Compound & Space group & Theory & Shear modulus μ [GPa] & Young modulus [GPa] & Poisson ratio & Crystallographic density Dx [g/cc] & Hydrostatic bulk modulus [GPa] & AU \\
\hline
CaYPd₄ & No. 216 & DFT-r2SCAN & 41.0 & 110 & 0.34 & 8.21 & 118 & 0.41 \\
Sc₆Ge₂SbS₃ & No. 12 & DFT-r2SCAN & 54.2 & 134 & 0.23 & 4.33 & 83.2 & 0.35 \\
CaCo₁₂B₆ & No. 166 & DFT-r2SCAN & 111 & 281 & 0.27 & 7.22 & 206 & 0.19 \\
Ba₂CaOsO₆ & No. 225 & DFT-r2SCAN & 61.4 & 158 & 0.29 & 6.82 & 125 & 0.08 \\